Simulation summary

Q: What does PBE0 give for Cs2AgSbCl6 double perovskite [Fm-3m]?
A: The cell volume V is 1257 Å³ and the number of atoms in the cell is 40.

Q: What does r2SCAN give for Ni4Mg3In5 [P-43m]?
A: The cell volume V is 229.4 Å³ and the number of atoms in the cell is 12.